Simulation summary

When Mg4TeS3 (P-6m2) is calculated with r2SCAN+rVV10, the formation energy is -1.42 eV per atom.
When HfAuAl (R3m) is calculated with DFT (r2SCAN), the formation energy is -0.59 eV per atom.
We ran DFT (PBE) on LiBOF2 (Cmc2_1) and found that its formation energy is -2.75 eV per atom.
We ran r2SCAN+U+rVV10 on Fe3O2Br5 (C2/m) and found that its formation energy is -0.84 eV per atom.
When LiMgCl3 (Imm2) is calculated with r2SCAN+rVV10, the formation energy is -2.16 eV per atom.
We ran DFT (r2SCAN) on Y5Si3 (P6_3/mcm) and found that its formation energy is -0.78 eV per atom.
When Li5Cu5Zn6Ga4 (I-4) is calculated with DFT (r2SCAN), the formation energy is -0.18 eV per atom.
When YScAlN3 (P3m1) is calculated with DFT (PBEsol), the formation energy is -1.63 eV per atom.
When Cs3Pb4O6 (R3) is calculated with DFT (r2SCAN), the formation energy is -1.23 eV per atom.
We ran DFT (PBE) on Ru3Pd (Pm-3m) and found that its formation energy is 0.23 eV per atom.
We ran DFT (PBEsol) on ordered Ta0.5Nb0.5Si2 (P4/mmm) and found that its formation energy is -0.53 eV per atom.
In the lab, BaF2 (Fm-3m) shows a formation enthalpy of -1208 kJ/mol, or -4.173 eV/atom (298 K). We ran DFT (PBE) on BaF2 (P-62m) and found that its formation energy is -3.84 eV per atom.
We ran DFT (r2SCAN) on La5Re2N9 (I4/mmm) and found that its formation energy is -1.18 eV per atom.
When InCl3 (C2/m) is measured, the formation enthalpy is -128.4 kcal/mol (298 K). When InCl3 (P6_3/mmc) is calculated with HSE06+D3, the formation energy is -1.18 eV per atom.
When Ca2YF7 (C2) is calculated with r2SCAN+rVV10, the formation energy is -4.36 eV per atom.
When Sc3TiN4 (Pm-3m) is calculated with DFT (PBEsol), the formation energy is -2.05 eV per atom.
When NdRe2B2 (Fddd) is calculated with DFT (r2SCAN), the formation energy is -0.27 eV per atom.
When Li2Mg2Ge2Te5 (P-3m1) is calculated with r2SCAN+rVV10, the formation energy is -0.66 eV per atom.
In the lab, AlCu (C2/m) shows a formation enthalpy of -9.5 kcal/mol (298 K). We ran PET-OMAD-S (machine-learned potential) on eta2-AlCu (C2/m) and found that its formation energy is -0.22 eV per atom.
In experiments on CsI (Pm-3m), the formation enthalpy is -337 kJ/mol, or -1.75 eV/atom (298 K). We ran DFT (PBEsol) on CsCl-type CsI (Pm-3m) and found that its formation energy is -1.54 eV per atom.
We ran DFT (r2SCAN) on BiSF (I4/m) and found that its formation energy is -1.33 eV per atom.
When RbCuGe2S5 (P222_1) is calculated with r2SCAN+rVV10, the formation energy is -0.62 eV per atom.
When Bi(IO3)2Cl (P-3) is calculated with vdW-DF3-opt2, the formation energy is -0.61 eV per atom.
We ran DFT (r2SCAN) on defect chalcopyrite HgGa2S4 (I-4) (remark: doubtful: it includes the strain energy of another functional's geometry) and found that its formation energy is -0.70 eV per atom.
When ScNi3B2 (Imma) is calculated with DFT (r2SCAN), the formation energy is -0.56 eV per atom.
When NiCuRu (P3m1) is calculated with DFT (r2SCAN), the formation energy is 0.20 eV per atom.
We ran DFT (r2SCAN) on Cs2TlRhF6 (Fm-3m) and found that its formation energy is -2.42 eV per atom.
We ran DFT (r2SCAN) on YbBi2 (Cmcm) and found that its formation energy is -0.62 eV per atom.
When ReOs3Si3P (R3) is calculated with DFT (r2SCAN), the formation energy is -0.32 eV per atom.
When Pd4B (C222) (no spin) is calculated with DFT (r2SCAN), the formation energy is -0.17 eV per atom.
When InOCl (Pmmn) is calculated with HSE06+D3, the formation energy is -1.54 eV per atom.
When CrWSi4N8 (P-6m2) is calculated with r2SCAN+rVV10, the formation energy is -1.09 eV per atom.